According to DFT-r2SCAN, orthorhombic In₄Au₄Ba₃ (space group No. 71) has an energy above the convex hull of 24 meV/atom, an energy of cohesion of 3.35 eV atom⁻¹, a density of states at the Fermi level of 0.63 per eV per atom, an unrenormalized Sommerfeld coefficient γ0 of 16.3 mJ/(mol K²), a ρ_calc of 8.62 g/cc and a formation enthalpy with spin-orbit coupling of -0.687 eV atom⁻¹.

At the DFT-r2SCAN level, Pd2Au5In (space group Pbam) shows an energy above the convex hull of 9 meV/atom, an energy of cohesion of 3.69 eV atom⁻¹, a density of states at the Fermi level of 0.25 per eV per atom, an unrenormalized Sommerfeld coefficient γ0 of 4.64 mJ/(mol K²), a ρ_calc of 15.91 g/cc and a formation enthalpy with spin-orbit coupling of -0.232 eV atom⁻¹.

At the DFT-r2SCAN level, orthorhombic Zn₆Cu₂Mg (space group No. 71) shows an energy above the convex hull of 107 meV/atom, an energy of cohesion of 2.06 eV atom⁻¹, a density of states at the Fermi level of 0.25 per eV per atom, an unrenormalized Sommerfeld coefficient γ0 of 5.22 mJ/(mol K²) and a ρ_calc of 7.00 g/cc.

According to DFT-r2SCAN, rhombohedral Al₈Cr₅ (space group No. 160) has an energy above the convex hull of 165 meV/atom, an energy of cohesion of 3.60 eV atom⁻¹, a density of states at the Fermi level of 0.28 per eV per atom, an unrenormalized Sommerfeld coefficient γ0 of 8.7 mJ/(mol K²) and a ρ_calc of 4.08 g/cc. In the lab, it shows a density of 4.22 g/cm³ (γ, quenched from 1215 C, measured density).

At the r2SCAN+rVV10 level, orthorhombic La₄BaS₆ (space group No. 63) shows an energy above the convex hull of 41 meV/atom, an energy of cohesion of 5.88 eV atom⁻¹, a density of states at the Fermi level of 0.33 per eV per atom, an unrenormalized Sommerfeld coefficient γ0 of 8.5 mJ/(mol K²) and a ρ_calc of 4.84 g/cc.

According to r2SCAN+rVV10, Sm2YIn3Te6 (space group C2/m) (remark: 4f levels left out) has an energy above the convex hull of 27 meV/atom, a density of states at the Fermi level of 0.019 per eV per atom, an unrenormalized Sommerfeld coefficient γ0 of 0.6 mJ/(mol K²), a ρ_calc of 6.14 g/cc and a formation enthalpy with spin-orbit coupling of -1.136 eV atom⁻¹.

According to DFT-r2SCAN, hexagonal Al₃NiCa₂ (space group No. 194) has an energy above the convex hull of 36 meV/atom, an energy of cohesion of 3.66 eV atom⁻¹, a density of states at the Fermi level of 0.45 per eV per atom, an unrenormalized Sommerfeld coefficient γ0 of 6.30 mJ/(mol K²) and a ρ_calc of 3.14 g/cc.

According to DFT-r2SCAN, Ba2Pt2Au (space group C2/c) has an energy above the convex hull of 57 meV/atom, an energy of cohesion of 4.59 eV atom⁻¹, a density of states at the Fermi level of 0.29 per eV per atom, an unrenormalized Sommerfeld coefficient γ0 of 3.35 mJ/(mol K²), a ρ_calc of 11.01 g/cc and a formation enthalpy with spin-orbit coupling of -0.778 eV atom⁻¹.

At the r2SCAN+rVV10 level, Ta2Te2Se (space group C2/m) shows an energy above the convex hull of 45 meV/atom, an energy of cohesion of 5.41 eV atom⁻¹, a density of states at the Fermi level of 0.41 per eV per atom, an unrenormalized Sommerfeld coefficient γ0 of 4.85 mJ/(mol K²), a ρ_calc of 9.17 g/cc and a formation enthalpy with spin-orbit coupling of -0.536 eV atom⁻¹.

According to DFT-r2SCAN, tetragonal Rh₃RuSr₂Si₄ (space group No. 115) has an energy above the convex hull of 0.0 meV/atom, an energy of cohesion of 5.42 eV atom⁻¹, a density of states at the Fermi level of 0.30 per eV per atom, an unrenormalized Sommerfeld coefficient γ0 of 7.1 mJ/(mol K²) and a ρ_calc of 6.41 g/cc.

At the DFT-r2SCAN level, rhombohedral Fe₉Hf₂Y (space group No. 166) shows an energy above the convex hull of 1 meV/atom, an energy of cohesion of 5.04 eV atom⁻¹, a density of states at the Fermi level of 0.45 per eV per atom, an unrenormalized Sommerfeld coefficient γ0 of 12.7 mJ/(mol K²), a ρ_calc of 9.08 g/cc and a formation enthalpy with spin-orbit coupling of -0.137 eV atom⁻¹.

At the DFT-r2SCAN level, monoclinic Hf₄GeAs₇ (space group No. 6) shows an energy above the convex hull of 5 meV/atom, an energy of cohesion of 4.94 eV atom⁻¹, a density of states at the Fermi level of 0.17 per eV per atom, an unrenormalized Sommerfeld coefficient γ0 of 4.9 mJ/(mol K²), a ρ_calc of 9.71 g/cc and a formation enthalpy with spin-orbit coupling of -0.816 eV atom⁻¹.

According to DFT-r2SCAN, rhombohedral CuNi₃Si₆ (space group No. 166) has an energy above the convex hull of 12 meV/atom, an energy of cohesion of 4.90 eV atom⁻¹, a density of states at the Fermi level of 0.16 per eV per atom, an unrenormalized Sommerfeld coefficient γ0 of 3.8 mJ/(mol K²) and a ρ_calc of 5.17 g/cc.

At the DFT-r2SCAN level, tetragonal SnPd₄SrAs₂ (space group No. 123) shows an energy above the convex hull of 51 meV/atom, an energy of cohesion of 4.07 eV atom⁻¹, a density of states at the Fermi level of 0.39 per eV per atom, an unrenormalized Sommerfeld coefficient γ0 of 7.28 mJ/(mol K²), a ρ_calc of 8.28 g/cc and a formation enthalpy with spin-orbit coupling of -0.668 eV atom⁻¹.

According to DFT-r2SCAN, monoclinic SnHgFr (space group No. 8) has an energy above the convex hull of 34 meV/atom, a density of states at the Fermi level of 0.32 per eV per atom, an unrenormalized Sommerfeld coefficient γ0 of 2.22 mJ/(mol K²), a ρ_calc of 7.43 g/cc and a formation enthalpy with spin-orbit coupling of -0.265 eV atom⁻¹.

At the DFT-r2SCAN level, Zr4Fe2In5 (space group P2/m) shows an energy above the convex hull of 42 meV/atom, an energy of cohesion of 4.32 eV atom⁻¹, a density of states at the Fermi level of 0.46 per eV per atom, an unrenormalized Sommerfeld coefficient γ0 of 11.9 mJ/(mol K²) and a ρ_calc of 7.71 g/cc.